crystal  space group  theory  result
Ta4NbCr3C4  Pm  MACE-MPA-0 (machine-learned potential)  volume of the unit cell (Z = 1) 149.5 Å³; volume per atom 12.46 Å³
Ba1 Ga2 In2 O7  R32  DFT-HSE06  unit-cell volume (hexagonal axes, 36 atoms) 723.9 Å³; volume per atom 20.11 Å³
Bi4 Se5 Te1  Cm  rVV10  unit cell volume 620.7 Å³; number of atoms in the cell 20; volume per atom 31.04 Å³
Ga5 La3 O14 Si1  P3  DFT-r2SCAN  volume of the unit cell (Z = 1) 294.9 Å³
Cs2RbBiTe3  P213  r2SCAN+rVV10  conventional cell volume (28 atoms) 1319 Å³; volume per atom 47.12 Å³
Ga6 P5 Sb1  Cm  DFT-r2SCAN  cell volume V 518.5 Å³; number of formula units Z 2; volume per atom 21.60 Å³
Cr1 Ga1 Pt1  P3m1  DFT-r2SCAN  conventional cell volume 90.04 Å³; number of formula units Z 2
half-Heusler LiCaP  F-43m  r2SCAN+rVV10  volume of the conventional unit cell (Z = 4) 271.1 Å³